First-principles data

hexagonal Mg5 Pd3 Zn1 (space group P63/mcm, #193) / r2SCAN / Mg–Pd nearest-neighbor distance 2.65 angstrom / closest Mg–Mg contact distance 2.76 angstrom / closest Zn–Zn contact distance 2.76 angstrom
C5H16NO5P (space group P-1) / r²SCAN+rVV10 / H–O nearest-neighbor distance 1.01 angstrom / C–H nearest-neighbor distance 1.09 angstrom / C–N nearest-neighbor distance 1.50 angstrom / P–O nearest-neighbor distance 1.51 angstrom